monoclinic H2 Li2 O1 S1 in Pm / HSE06 / ΔE relative to the Pmn21 configuration: 24.21 meV atom⁻¹